Simulation summary

When Li₄CuTeO₆ [C2, monoclinic] is calculated with r2SCAN shifted to the HSE06 gap, the 589 nm refractive index for polarization 10° off the c-axis is 1.76, the real part of the refractive index at 589 nm with the electric field 34° off the a axis is 1.82 and the refractive index n along [010] at λ = 589 nm is 1.86.
When TlCeO(PO₄) [C2/c, monoclinic] is calculated with r2SCAN shifted to the HSE06 gap, the n(589 nm) nearly ⊥ bc is 1.99, the refractive index n along [010] at λ = 589 nm is 2.05 and the 589 nm refractive index for polarization 7° off the c-axis is 2.13.
We ran r2SCAN+rVV10 shifted to the HSE06 gap on Fr₂NbAt₆ [I4/mmm, tetragonal] and found that its ordinary refractive index at 589 nm is 3.45 and its refractive index n in the crystallographic c direction at λ = 589 nm is 4.40.
We ran r2SCAN+rVV10 shifted to the HSE06 gap on C₄H₁₄F₅N₂Sc [Ibam, orthorhombic] and found that its na(589 nm) is 1.52, its refractive index n along [010] at λ = 589 nm is 1.52 and its refractive index n in the crystallographic c direction at λ = 589 nm is 1.51.
When brannerite-type CuV₂O₆ [C2/m, monoclinic] is calculated with r2SCAN shifted to the HSE06 gap, the refractive index n along [010] at λ = 589 nm is 2.29, the refractive index at 589 nm for light polarized nearly perpendicular to the ab plane is 2.36 and the real part of the refractive index at 589 nm with the electric field 4° off the a axis is 2.55.
When Ho₃SbO₃ [C2/m, monoclinic] is calculated with r2SCAN shifted to the HSE06 gap, the real part of the refractive index at 589 nm with the electric field 14° off the a axis is 2.83, the refractive index n along [010] at λ = 589 nm is 3.36 and the 589 nm refractive index for polarization 42° off the c-axis is 3.15.
When RaSnF₄ [P4/nmm, tetragonal] is calculated with r2SCAN+rVV10 shifted to the HSE06 gap, the ordinary refractive index at 589 nm is 1.84 and the refractive index n in the crystallographic c direction at λ = 589 nm is 1.75.
Experiment gives MnTe (P63/mmc) a refractive index of 3.24 (in the basal plane, measured between 8 and 14 um, light propagating along c) and a refractive index of 3.26 (at 589 nm). When alpha-MnTe [P63/mmc] is calculated with r2SCAN shifted to the HSE06 gap, the ordinary refractive index at 589 nm is 4.04 and the refractive index n in the crystallographic c direction at λ = 589 nm is 3.99.
We ran r2SCAN+U shifted to the HSE06 gap on NiTi₂O₂(PO₄)₂ [P2₁/c, monoclinic] and found that its real part of the refractive index at 589 nm with the electric field 43° off the a axis is 1.88, its refractive index n along [010] at λ = 589 nm is 1.89 and its 589 nm refractive index for polarization 14° off the c-axis is 2.08.
When C₁₆H₃₀N₄O₂S₂ [P-1, triclinic] is calculated with r2SCAN+rVV10 shifted to the HSE06 gap, the n(589 nm) at 30° from the b axis is 1.62, the refractive index at 589 nm for light polarized nearly perpendicular to the ab plane is 1.73 and the real part of the refractive index at 589 nm with the electric field 37° off the a axis is 1.88.
We ran r2SCAN+U shifted to the HSE06 gap on AgFeGe₂O₆ [C2/c, monoclinic] and found that its refractive index n in the crystallographic c direction at λ = 589 nm is 1.95, its refractive index n along [010] at λ = 589 nm is 1.99 and its refractive index along a* (λ = 589 nm) is 2.01.
When CaPtGeO₆ [P-31c, trigonal] is calculated with r2SCAN shifted to the HSE06 gap, the ordinary refractive index at 589 nm is 1.63 and the refractive index n in the crystallographic c direction at λ = 589 nm is 0.92.
When RbTlSiS₃ [C2/m, monoclinic] is calculated with r2SCAN+rVV10 shifted to the HSE06 gap, the real part of the refractive index at 589 nm with the electric field 19° off the a axis is 2.25, the refractive index n along [010] at λ = 589 nm is 2.26 and the 589 nm refractive index for polarization 53° off the c-axis is 2.42.
When Ca₂GaRhO₅ [Cmc2₁, orthorhombic] is calculated with r2SCAN shifted to the HSE06 gap, the na(589 nm) is 2.28, the refractive index n along [010] at λ = 589 nm is 2.17 and the refractive index n in the crystallographic c direction at λ = 589 nm is 2.09.
When La(CO₃)F [P-62m, hexagonal] is calculated with r2SCAN shifted to the HSE06 gap, the ordinary refractive index at 589 nm is 1.68 and the refractive index n in the crystallographic c direction at λ = 589 nm is 1.77.
When RbAuBr3 [C2/m] is calculated with r2SCAN+rVV10 shifted to the HSE06 gap, the refractive index n along [010] at λ = 589 nm is 1.30, the 589 nm refractive index for polarization 6° off the c-axis is 1.87 and the n(589 nm) nearly ⊥ bc is 2.25.
When C12H15ClN2OS [P-1] is calculated with r2SCAN+rVV10 shifted to the HSE06 gap, the 589 nm refractive index for polarization 42° off the c-axis is 1.66, the real part of the refractive index at 589 nm with the electric field 27° off the a axis is 1.72 and the n(589 nm) at 15° from the b axis is 1.89.
When columbite-type MgNb₂O₆ is calculated with r2SCAN shifted to the HSE06 gap, the na(589 nm) is 2.21, the refractive index n along [010] at λ = 589 nm is 2.13 and the refractive index n in the crystallographic c direction at λ = 589 nm is 2.25.
We ran r2SCAN+rVV10 shifted to the HSE06 gap on Mg₂CdBr₆ [P-31m, trigonal] and found that its ordinary refractive index at 589 nm is 1.94 and its refractive index n in the crystallographic c direction at λ = 589 nm is 1.91.
When K₂CeDySe₄ [P2/m, monoclinic] is calculated with r2SCAN+rVV10 shifted to the HSE06 gap, the RI (λ = 589 nm, ⊥ ab plane) is 2.08, the refractive index n along [010] at λ = 589 nm is 2.21 and the na(589 nm) is 2.21.
We ran r2SCAN shifted to the HSE06 gap+SOC on RbIF₆ [R-3, rhombohedral] and found that its ordinary refractive index at 589 nm is 1.70 and its refractive index n in the crystallographic c direction at λ = 589 nm is 1.71.
We ran r2SCAN+rVV10 shifted to the HSE06 gap on InRhBr₆ [C2, monoclinic] and found that its refractive index at 589 nm for light polarized nearly perpendicular to the ab plane is 2.25, its real part of the refractive index at 589 nm with the electric field 9° off the a axis is 2.34 and its refractive index n along [010] at λ = 589 nm is 2.34.
When SnHSe₂ [Pm, monoclinic] is calculated with r2SCAN+rVV10 shifted to the HSE06 gap, the refractive index n along [010] at λ = 589 nm is 2.66, the 589 nm refractive index for polarization 15° off the c-axis is 2.69 and the real part of the refractive index at 589 nm with the electric field 13° off the a axis is 3.02.
We ran r2SCAN shifted to the HSE06 gap+SOC on Sr₄BiAsO [I4mm, tetragonal] and found that its ordinary refractive index at 589 nm is 3.20 and its refractive index n in the crystallographic c direction at λ = 589 nm is 3.22.